Computed values

Q: What does MACE-MPA-0 (machine-learned potential) give for TlAgSTe [I2₁2₁2₁, #24]?
A: The volume of the unit cell (16 atoms) is 494.1 Å³.

Task: estimate the DFT-r2SCAN result for RbFr₄Br₅ [Immm, #71].
Answer: unit-cell volume (Z = 2) 1000 Å³ and volume per atom 50.01 Å³

Task: estimate the DFT-PBEsol result for aluminum antimonide [R3̄m, #166] (remark: doubtful: the k-mesh, or the interpolation on it, may be too coarse).
Answer: cell volume V (hexagonal axes, Z = 3) 134.0 Å³

Q: What does PET-OMAD-S (machine-learned potential) give for PbHg₃S₄ [P4̄3m, #215]?
A: The cell volume V (8 atoms) is 219.6 Å³.

Task: estimate the DFT-PBE result for NiMgPd₂O₄ [C2/m, #12].
Answer: conventional cell volume (16 atoms) 180.6 Å³

Q: What does MACE-MPA-0+D3(BJ) (machine-learned potential) give for half-Heusler FeTaSb?
A: The unit-cell volume is 201.3 Å³ and the number of atoms in the cell is 12.

Task: estimate the DFT-r2SCAN result for MoCsAsO₆ [P4₃, #78].
Answer: unit-cell volume 492.1 Å³, number of atoms in the cell 36 and volume per atom 13.67 Å³

Q: What does DFT-r2SCAN give for Os₂Zr [P6₃/mmc, #194]?
A: The volume of the conventional unit cell is 200.9 Å³ and the number of formula units Z is 4.

Q: What does MACE-MPA-0 (machine-learned potential) give for V₃NbTa₄C₄ [Pm, #6]?
A: The unit-cell volume is 154.6 Å³ and the number of formula units Z is 1.

Q: What does r²SCAN+rVV10 give for C₉H₉NNaO₇PS [P1̄, #2]?
A: The unit cell volume (58 atoms) is 608.4 Å³ and the volume per atom is 10.49 Å³.

Task: estimate the DFT-PBEsol result for Cr₃NbC₄ [Fmm2, #42].
Answer: volume of the unit cell (Z = 4) 285.4 Å³

Q: What does DFT-PBE give for TlK₃O₃ [C2/m, #12]?
A: The volume of the conventional unit cell (28 atoms) is 600.3 Å³.